Calculated properties

- Gd1 K1 S1 Se1 (space group P2/m, monoclinic): r2SCAN0 volume of the conventional unit cell (Z = 2) 224.9 Å³
- ordered Ga0.25Al0.75P0.75Sb0.25 (space group Pmm2, orthorhombic): DFT (PBEsol) volume of the conventional unit cell (8 atoms) 178.5 Å³, volume per atom 22.32 Å³